Calculated properties

Cs2MgSiS4 (Fddd) | HSE06 hybrid DFT | total spin moment per formula unit: 0.00 μB
InGeTe3 (P-31m) | r2SCAN+rVV10 | total spin moment per formula unit: 0.00 μB
YAu3P2 (C2/m) | r2SCAN meta-GGA | total spin moment per formula unit: 0.00 μB
B19 TiPt (Pmma) | DFT (PBE) | total spin moment per formula unit: 0.00 μB
MgF2 (Pbcn) | HSE06 hybrid DFT | total spin moment per formula unit: 0.00 μB
monoclinic Cd1 Ce3 K3 S8 (C2/m) | r2SCAN+rVV10 | total spin moment per formula unit: 1.00 μB
tetragonal Al1 Cu1 Mg1 S4 Zn1 (I-4) | r2SCAN meta-GGA | total spin moment per formula unit: 0.00 μB
Sc3ZnN (Pm-3m) | r2SCAN meta-GGA | total spin moment per formula unit: 0.00 μB
PdCrF6 (P-1) | r2SCAN+U | total spin moment per formula unit: 0.00 μB
hexagonal Ca1 O1 S1 Zn1 (P6_3mc) | HSE06 hybrid DFT | total spin moment per formula unit: 0.00 μB
NiF3 (Pm-3m) | r2SCAN+SOC (remark: another spin order may be lower) | total spin moment per formula unit: 1.00 μB
orthorhombic B4 Hf1 Nb1 (Immm) | r2SCAN+rVV10 | total spin moment per formula unit: 0.00 μB
rhombohedral C1 Cr2 Rh1 (R3m) | r2SCAN meta-GGA | total spin moment per formula unit: 0.00 μB
monoclinic Se4 V3 (C2/m) | HSEsol (remark: not the ground state) | total spin moment per formula unit: 2.01 μB
cubic B6 Eu1 (Pm-3m) | HSEsol | total spin moment per formula unit: 6.98 μB
tetragonal Ag1 S4 V1 Zn1 (I-4) | r2SCAN+rVV10 | total spin moment per formula unit: 0.00 μB
W2TiReS8 (P3m1) | PBE+D3(BJ) | total spin moment per formula unit: 0.36 μB
tetragonal Mg1 Se3 Si1 (P4_2/mnm) | r2SCAN+rVV10 | total spin moment per formula unit: 0.00 μB
rhombohedral Co2 Fe1 Ni2 (R3m) | DFT (PBEsol) (remark: another spin order may be lower) | total spin moment per formula unit: 6.87 μB
Zn3WO6 (Pa-3) | r2SCAN meta-GGA | total spin moment per formula unit: 0.00 μB
hexagonal Sn1 Tl3 Zr5 (P6_3/mcm) | r2SCAN meta-GGA | total spin moment per formula unit: 0.00 μB
trigonal Au2 Ca1 O6 (P-31m) | r2SCAN meta-GGA | total spin moment per formula unit: 0.00 μB
rhombohedral Fe3 Si1 Sn1 (R3m) | DFT (PBE) (remark: another spin order may be lower) | total spin moment per formula unit: 5.47 μB
tetragonal O2 Te1 U2 (I4/mmm) | HISS | total spin moment per formula unit: 5.99 μB
rhombohedral Nb1 S6 V2 (R-3) | r2SCAN+rVV10 (remark: another spin order may be lower) | total spin moment per formula unit: 2.95 μB
rhombohedral S1 Sb2 Te2 (R-3m) | vdW-DF3-opt2 | total spin moment per formula unit: 0.00 μB
Fe4ZnGa (C2/m) | DFT (PBEsol) | total spin moment per formula unit: 8.75 μB
SrO2 (Pnma) | r2SCAN+rVV10 | total spin moment per formula unit: 0.00 μB
rhombohedral Cs1 Hf4 N7 Zr2 (R-3m) | r2SCAN meta-GGA | total spin moment per formula unit: 0.00 μB
FeVF6 (P4/mmm) | r2SCAN+U | total spin moment per formula unit: 0.00 μB
Zr2CI2 (P-3m1) | r2SCAN+rVV10 | total spin moment per formula unit: 0.00 μB
NaCr3O8 (C2/m) | r2SCAN meta-GGA | total spin moment per formula unit: 0.00 μB